Compound & Symmetry & Theory & Result \\
\hline
Yb2PtGe6 & Amm2 & DFT (r2SCAN) & Pt–Ge nearest-neighbor distance 2.44 angstrom; d$_{NN}$(Ge–Ge) 2.47 angstrom; Yb–Ge nearest-neighbor distance 3.01 angstrom \\
AlLu$_{3}$O$_{6}$ & R$\bar{3}$, rhombohedral & DFT (r2SCAN) & mass density 8.71 g/cm^3; E$_{hull}$ (compound itself excluded from the hull) 33 meV/atom; E$_{coh}$ 7.07 eV atom⁻¹ \\